Simulation summary

| compound | symmetry | case | method | remark | result |
|---|---|---|---|---|---|
| Ag6 La1 Y5 | Cmmm | - | r2SCAN | - | colour parameter L* 71; color coordinate a* 9; color parameter b* 7; C* value in CIELAB color space 11 |
| Ag2 Ga2 Y1 | P4/nmm | - | r2SCAN | - | minimum silver–gallium bond distance d_min 2.48 Å; minimum yttrium–gallium bond distance d_min 3.21 Å |
| C1 Co1 Si1 Th1 | P4/nmm | - | r2SCAN | - | heat of formation -0.62 eV/atom |
| BaCu2Sb2 | I4/mmm | - | r2SCAN | - | average partial charge on barium by Bader partitioning 1.29 e; average partial charge on copper by Bader partitioning -0.04 e; average partial charge on antimony by Bader partitioning -0.60 e |
| TaNb5C4 | C2/m | dilute B solute | r2SCAN | - | solution energy of B on the C site -0.85 eV; C-site substitutional solution enthalpy of B at solute saturation 0.56 eV; relaxation volume of B on the C site 2.1 Å^3 |
| Ta₀.₆Nb₀.₄O₁.₅₂N₀.₆₅ on a GaN substrate | - | - | r2SCAN with hybrid band edges | a learned potential made the glass | hole injection barrier 0.085 eV |
| Bi2 Mg1 Sc1 | R3m | - | r2SCAN+rVV10 | - | interband contribution to ε_2 at 3 eV 13; interband contribution to ε_2 at 5 eV 7.9 |
| cuspidine-type Gd₄Ga₂O₉ | - | - | r2SCAN | - | average partial charge on gadolinium by Bader partitioning 2.18 e; average partial charge on gallium by Bader partitioning 1.89 e; average partial charge on oxygen by Bader partitioning -1.39 e |